formula & space group & theory & remark & result \\
\hline
tetragonal Ge1 Sn3 Ti4 Y4 & I4mm, No. 107 & HSE03 & doubtful & unit cell volume 559.9 Å³; number of formula units Z 2; volume per atom 23.33 Å³ \\
orthorhombic Al3 Ga2 N4 P1 & Imm2, No. 44 & r²SCAN & - & volume of the conventional unit cell 245.5 Å³; number of atoms in the cell 20 \\